Calculated properties

Calculations on β-tridymite SiO₂ (P6₃/mmc, no. 194) with DFT (r2SCAN) yield an electron density of states mass of 0.61 m_e, an effective density of conduction states at 300 K of 1.2e+19 per cm³, a distance to the next conduction band of 1.79 eV, a hole mass of 2.1 m_e, a hole density of states mass of 9.7 m_e and an effective density of valence states at 300 K of 7.5e+20 per cm³.
With r²SCAN+U, we obtain for BaUMoO6 (C2/c) an electron density of states mass of 31 m_e, an effective density of conduction states at 300 K of 4.3e+21 per cm³, a distance to the next conduction band of its spin of 0.00 eV, a hole mass of 4.6 m_e, a hole density of states mass of 5.8 m_e and an effective density of valence states at 300 K of 3.5e+20 per cm³.
With r²SCAN+rVV10, we obtain for ZnInGaTe4 (I-4) an electron density of states mass of 0.45 m_e, an effective density of conduction states at 300 K of 7.6e+18 per cm³, a distance to the next conduction band of 0.16 eV, a hole mass of 0.55 m_e, a hole density of states mass of 1.2 m_e and an effective density of valence states at 300 K of 3.2e+19 per cm³.
With DFT (r2SCAN), we obtain for norbergite (Mg₃SiO₄F₂) an electron density of states mass of 0.46 m_e, an effective density of conduction states at 300 K of 7.8e+18 per cm³, a distance to the next conduction band of 1.44 eV, a hole mass of 3.9 m_e, a hole density of states mass of 4.1 m_e and an effective density of valence states at 300 K of 2.1e+20 per cm³.
Calculations on Li2TiN2 (P-3m1) with DFT (r2SCAN) yield an electron density of states mass of 2.6 m_e, an effective density of conduction states at 300 K of 1e+20 per cm³, a distance to the next conduction band of 1.75 eV, a hole mass of 0.50 m_e, a hole density of states mass of 1.3 m_e and an effective density of valence states at 300 K of 3.7e+19 per cm³.
With r²SCAN+rVV10, we obtain for C16H12N2OS (P-1) an electron density of states mass of 10 m_e, an effective density of conduction states at 300 K of 8.4e+20 per cm³, a distance to the next conduction band of 0.01 eV, a hole mass of 16 m_e, a hole density of states mass of 7.7 m_e and an effective density of valence states at 300 K of 5.4e+20 per cm³.
Calculations on TlFeI₃ (Pnma, no. 62) with r²SCAN+U+rVV10 yield an electron density of states mass of 4.6 m_e, an effective density of conduction states at 300 K of 2.5e+20 per cm³, a distance to the next conduction band of its spin of 0.00 eV, a hole mass of 0.94 m_e, a hole density of states mass of 1.3 m_e and an effective density of valence states at 300 K of 3.9e+19 per cm³.
With r²SCAN+U, we obtain for NiCo₂Ti₃(PO₄)₆ (R3, no. 146) an electron density of states mass of 10 m_e, an effective density of conduction states at 300 K of 8.4e+20 per cm³, a distance to the next conduction band of its spin of 0.11 eV, a distance to the conduction bottom of the other spin of 0.00 eV, a hole density of states mass of 16 m_e and an effective density of valence states at 300 K of 1.5e+21 per cm³.
With r²SCAN+rVV10, we obtain for Rb₂Li₂TiS₄ (P4₂/mcm, no. 132) an electron density of states mass of 2.2 m_e, an effective density of conduction states at 300 K of 8.4e+19 per cm³, a distance to the next conduction band of 0.00 eV, a hole mass of 1.3 m_e, a hole density of states mass of 2.1 m_e and an effective density of valence states at 300 K of 7.7e+19 per cm³.
With r²SCAN+U, we obtain for ordered CeOI₀.₅Br₀.₅ (P4mm, no. 99) an electron density of states mass of 2.1 m_e, an effective density of conduction states at 300 K of 7.5e+19 per cm³, a distance to the next conduction band of its spin of 0.14 eV, a distance to the conduction bottom of the other spin of 0.56 eV, a hole mass of 14 m_e and a hole density of states mass of 6.9 m_e.
Calculations on SrIn₂TiF₈ (P2/m, no. 10) with r²SCAN+U+rVV10 yield an electron density of states mass of 2.8 m_e, an effective density of conduction states at 300 K of 1.1e+20 per cm³, a distance to the next conduction band of 0.00 eV, a hole mass of 1.1 m_e, a hole density of states mass of 1.4 m_e and an effective density of valence states at 300 K of 4.2e+19 per cm³.
Calculations on Fr₂NaCmBr₆ (Fm-3m, no. 225) with r²SCAN+rVV10 yield an electron density of states mass of 17 m_e, an effective density of conduction states at 300 K of 1.8e+21 per cm³, a distance to the next conduction band of its spin of 0.12 eV, a distance to the conduction bottom of the other spin of 0.98 eV, a hole mass of 2.4 m_e and a hole density of states mass of 3.8 m_e.